DFT results

According to DFT (r2SCAN), BaZrSnO5 (barium zirconium tin oxide) in #12 has a computed least direct gap of 3.31 eV.

According to r²SCAN+rVV10 with HSE06 band edges, LaTaO4 (001) on top of NaMgF3 (001) has a valence offset (film less substrate) of 3.22 eV and a conduction offset (film less substrate) of -1.39 eV.

At the r²SCAN with spin–orbit coupling level, mobile holes (h⁺) in Y3Rh9Sn3Si2 (yttrium rhodium tin silicide) in #189 (remark: The undoped crystal's own electrons and holes change the coefficient by 10 μV/K or more up to 10²¹ per cm³ at 300 K, up to 10²¹ at 600 K and up to 10²¹ at 900 K, and the second set's often at heavier doping and lower temperature too. Those values, of which some even have their sign reversed, hang on the overlap, and on giving electrons and holes the same relaxation time. HSE06 gives these bands no gap) shows a Seebeck coefficient at 300 K (doping 1e+18 per cm³) of -7 μV/K, a Seebeck coefficient at 300 K (doping 1e+19 per cm³) of -7 μV/K, a Seebeck coefficient at 300 K (doping 1e+20 per cm³) of -5 μV/K and a Seebeck coefficient at 300 K (doping 1e+21 per cm³) of 7 μV/K.

At the DFT (r2SCAN) level, the Ti-Nb-Bi compound Ti2NbBi in #123 shows a permittivity at 633 nm (ε1) of 6.2 and a permittivity at 633 nm (ε2) of 25.

According to r²SCAN+DMFT at 600 K with U = 2.8 eV, J = 0.76 eV and a fixed double counting, paramagnetic, with an assumed rate for phonons, MnAg7 in Fm-3m (u: 2.8, j: 0.76, double counting: fixed, bands: r2scan, kelvin: 600) has a paramagnet's resistivity at 600 K by DMFT of 40 μΩ cm and a paramagnet's Seebeck coefficient at 600 K by DMFT of 56 μV/K.

According to r²SCAN with HSE06 band edges, an In-on-Sr antisite (In_{Sr}) in double perovskite Sr2InTaO6 (at the chemical potential limit most favorable to the defect) has a formation energy with Fermi level at valence band top (charge +1) of -1.91 eV, a formation energy with Fermi level at valence band top (charge 0) of 1.76 eV and a formation energy with Fermi level at valence band top (charge -1) of 4.99 eV.

At the DFT (r2SCAN) level, the La-Mg-Sn compound LaMgSn2 in #121 shows an absorption of a small sphere in water (400 to 700 nm) of 12 μm²/μm³ and an absorption of a small sphere in water (700 to 1350 nm) of 3.3 μm²/μm³.

At the DFT (r2SCAN) level, Si16C15N(010) surface in #8 shows a surface ionization energy of 4.54 eV.